We ran HSE06 on Co₂LiGe [I4/mmm] and found that its volume of the unit cell is 83.83 Å³ and its number of atoms in the cell is 8. When SnF [R3̄m] is calculated with vdW-DF-cx, the volume of the unit cell (hexagonal axes) is 241.6 Å³ and the number of formula units Z is 6. We ran PBEsol on PtPdSi2 [Pmc21] and found that its volume of the unit cell (Z = 2) is 117.7 Å³. We ran LDA on Ag₃Ir₂Sc₃ [P6̄2m] and found that its volume of the unit cell (8 atoms) is 137.8 Å³.